Simulation summary

[r2SCAN+rVV10 with HSE06 band edges] GeSiS3 [P21/c], V_Ge, at the defect's most favorable μ limit (remark: further charges may be stable): formation energy with Fermi level at valence band top (charge 0) = 1.67 eV, formation energy with Fermi level at valence band top (charge -1) = 2.36 eV, formation energy with Fermi level at valence band top (charge -2) = 3.73 eV
[rev-vdW-DF2] intermetallic YIr4Ga6 (001) [I-42m], 13.8 Å slab (remark: doubtful: it includes the strain energy of another functional's geometry): surface energy = 1.7 J/m2
[r2SCAN with HSE06 band edges] Ca4Ta2O9 (calcium tantalum oxide) [P21/c], V_Ta, 4e site, x = 0.17, y = 0.51, z = 0.34, in the growth limit that most favours the defect: formation energy with Fermi level in mid gap = 4.22 eV
[r2SCAN with HSE06 band edges] B-niobium pentoxide, S_O, Wyckoff position 8f (0.11, 0.45, 0.97) (remark: further charges may be stable): emission width at 300 K (hole capture at charge 0) = 0.60 eV
[r2SCAN+rVV10] C14H10CuN2O8 [P-1]: field gradient Vzz (N) = -1.91 ×10²¹ V/m², field gradient's asymmetry (N) = 0.85, quadrupole coupling size (N) = 0.946 MHz, highest NQR line (N) = 0.912 MHz, field gradient Vzz (Cu) = -6.73 ×10²¹ V/m², field gradient's asymmetry (Cu) = 0.43
[r2SCAN] Sc2HfNbN4 (scandium hafnium niobium nitride) [P2/m]: nearest neighbours (Hf–N) = 2.22 Å, nearest neighbours (Nb–N) = 2.23 Å, nearest neighbours (Sc–N) = 2.24 Å
[HSE06] Ba3P6O6N8 [P-3], Si_N, 6g (0.02, 0.33, 0.4): transition level above valence band (+3/+2) = 0.82 eV, transition level below conduction band (+3/+2) = 5.20 eV, transition level above valence band (+2/+1) = 1.25 eV, transition level below conduction band (+2/+1) = 4.78 eV, transition level above valence band (+1/0) = 2.19 eV, transition level below conduction band (+1/0) = 3.83 eV
[r2SCAN] intermetallic Sc3Nb [Pmm2]: net magnetic moment = 0.2 μB/atom
[r2SCAN] intermetallic Ca3YFe4Sn12 [Pm-3n]: density = 6.76 g/cm³, energy above competing phases = 171 meV/atom, cohesive energy = 3.58 eV/atom, states at Fermi level = 0.52 per eV per atom
[r2SCAN] Tb2Ir3Ge5 [Ibam]: electrons per atom (filled shells, Tb 5d) = 2.2, band centre from the Fermi level (filled shells, Tb 5d) = -2.96 eV, electrons per atom (filled shells, Ir 5d) = 8.1, band centre from the Fermi level (filled shells, Ir 5d) = -3.36 eV, electrons per atom (filled shells, Ge 4s) = 1.4, band centre from the Fermi level (filled shells, Ge 4s) = -9.40 eV
[r2SCAN] intermetallic Pd4Cu4Au [I4/mmm]: mean Bader basin volume (Pd) = 15.2 Å³, mean Bader basin volume (Cu) = 11.5 Å³, mean Bader basin volume (Au) = 17.2 Å³
[r2SCAN+U] Bi2FeSnO6 (bismuth iron tin oxide) [P21/c]: highest phonon frequency = 607 cm-1, highest longitudinal phonon frequency at gamma = 597 cm-1, mean phonon frequency = 280 cm-1, Debye temperature of the mean phonon frequency = 537 K, widest phonon gap = 0 cm-1, zero point energy = 52.0 meV/atom
[r2SCAN] intermetallic EuRhIn2 [Cmcm]: log moment slope with log volume = 0.05, hydrostatic bulk modulus = 69.1 GPa
[r2SCAN, at 300 K with vibrations] chalcopyrite cadmium silicon arsenide: volume at 300 K with vibrations by r2SCAN = 24.11 Å³ per atom
[r2SCAN+U] CsCaUI6 (cesium calcium uranium iodide) [P-31c]: nearest neighbours (Ca–I) = 3.14 Å, nearest neighbours (U–I) = 3.16 Å, nearest neighbours (Cs–I) = 3.87 Å
[r2SCAN+U] BiFeO3 [C2/c]: field gradient Vzz (Bi) = -39.5 ×10²¹ V/m², field gradient's asymmetry (Bi) = 0.24, quadrupole coupling size (Bi) = 403 MHz, highest NQR line (Bi) = 66.9 MHz
[r2SCAN and r2SCAN+rVV10] GaAl4Sb5 [Imm2] (remark: signs depend on the cell's orientation): ions' part of the Pockels coefficient (r13) = 0.60 pm/V, ions' part of the Pockels coefficient (r51) = 0.66 pm/V, ions' part of the Pockels coefficient (r42) = -0.64 pm/V, ions' part of the Pockels coefficient (r23) = -0.65 pm/V, ions' part of the Pockels coefficient (r33) = -0.04 pm/V
[r2SCAN] CoSn-type PbRh: field gradient Vzz (Rh) = 5.25 ×10²¹ V/m², field gradient's asymmetry (Rh) = 0.69
[r2SCAN with HSE06 band edges] Sr4Zr3TiO12 [P-1], Al on Zr's site, site 1b at 0 0 0.5, in the growth that favours it most (remark: further charges may be stable): formation energy with Fermi level at valence band top (charge +1) = 0.69 eV, formation energy with Fermi level at valence band top (charge 0) = 1.32 eV, formation energy with Fermi level at valence band top (charge -1) = 2.32 eV
[r2SCAN] La2NiRhGe4 (lanthanum nickel rhodium germanide) [Amm2]: volume = 20 Å³/atom
[r2SCAN] La2SnO2 (lanthanum tin oxide) [I4/mmm]: interband ε2 (0.5 eV) = 4.0, interband ε2 (0.75 eV) = 1.4, interband ε2 (1 eV) = 0.68, interband ε2 (1.25 eV) = 0.43, interband ε2 (1.5 eV) = 0.31, interband ε2 (2 eV) = 0.22
[r2SCAN] PbS3O10 [Pbcn]: electron mass (along c) = 0.81 m_e, electron mass (along b) = 1.1 m_e, electron mass (along a) = 2.4 m_e
[r2SCAN+rVV10] C14H12CdN4OS2 [C2/c]: hole mass (at 29° from [101]) = 1.0 m_e, hole mass (along b) = 4.3 m_e, hole mass (at 10° from [10−1]) = 10 m_e
[r2SCAN+rVV10] La8GeAs5 [I-4]: field gradient Vzz (Ge) = 2.70 ×10²¹ V/m², field gradient's asymmetry (Ge) = 0.00, quadrupole coupling size (Ge) = 12.8 MHz, highest NQR line (Ge) = 2.14 MHz
[r2SCAN+U] GaAlV2O6 (gallium aluminum vanadium oxide) [R3]: magnetisation = 0.48 T
[r2SCAN] Ca4H6O [P42/nmc]: mean electron effective mass = 1.60 m_e
[HSE06] CdSbSe2Cl [C2/m]: theoretical band gap = 1.9 eV
[r2SCAN+U shifted to the HSE06 gap] SrCrSi4O10 [P4/ncc]: refractive index at 589 nm (across c) = 1.61, refractive index at 589 nm (along c) = 1.62
[r2SCAN+rVV10] C14H13NOS [P21]: electron mass (along b) = 3.2 m_e
[r2SCAN+rVV10 with HSE06 band edges] tetragonal lead titanate (100)/cubic gallium antimonide (110) heterojunction: valence offset (film less substrate) = -1.96 eV, conduction offset (film less substrate) = 0.29 eV
[r2SCAN] β-yttrium fluoride: density = 5.06 g/cm³, energy above competing phases = -1051 meV/atom, cohesive energy = 6.18 eV/atom; vs measured: density 5.069 g/cm³, cohesive energy 6.14 eV per atom (heats of formation)
[r2SCAN+U] Ac2CuCoO6 (actinium copper cobalt oxide) [C2/m]: volume = 12 Å³/atom